When cubic Laves phase Au₂Bi (at 4 GPa) is calculated with PBEsol, the lowest ω_opt(Γ) (< 0 if imaginary) is 17.23 1/cm, the isotropically averaged linear thermal expansion coefficient (TEC) at room temperature is 13.34 ppm/K, the Grüneisen γ(300 K) is 2.843, the constant-pressure heat capacity at room temperature is 76.74 J/(mol K) and the 298.15 K entropy is 160.23 J/(mol K).
We ran PBEsol, quasi-harmonic to first order, at constant pressure, with the electrons' part, if any on HoIn₃ (Pm-3m, #221) and found that its heat capacity at constant pressure at 300 K by PBEsol is 102.0 J/(mol K).
When Li₇PH₄ (I4/mmm, #139) is calculated with PBEsol, harmonic, the top-to-bottom frequency ratio of the lowest-lying gap in the PBEsol phonon spectrum (1 when there is no gap) is 1.27, the zero-point vibrational energy calculated with PBEsol is 92.9 meV atom⁻¹, the vibrational entropy at 298 K (PBEsol) is 157 J/(mol K) and the isochoric heat capacity at T = 298 K from harmonic lattice dynamics (DFT-PBEsol) is 193 J/(mol K).
When body-centered cubic K is calculated with PBE (remark: doubtful), the isotropically averaged linear thermal expansion coefficient (TEC) at room temperature is 53.71 ppm/K, the Grüneisen γ(300 K) is 1.093, the constant-pressure heat capacity at room temperature is 26.67 J/(mol K) and the 298.15 K entropy is 61.98 J/(mol K). In experiments on K (Im-3m), the linear thermal expansion coefficient is 83.3 10⁻⁶/K (298 K), the Grüneisen parameter is 1.34 (bcc), the heat capacity is 29.2 J/(mol K) (298 K) and the standard entropy is 64.67 J/(mol K) (bcc, 298.15 K).